With DFT-r2SCAN, we obtain for Zr2Rh5InB2 (space group P4/mbm) an absorption of a small sphere in water (400 to 700 nm) of 13 μm²/μm³ and an absorption of a small sphere in water (700 to 1350 nm) of 4.5 μm²/μm³. With DFT-r2SCAN, we obtain for Ta2MnFe3 (space group R-3m) an absorption of a small sphere in water (400 to 700 nm) of 11 μm²/μm³ and an absorption of a small sphere in water (700 to 1350 nm) of 3.2 μm²/μm³.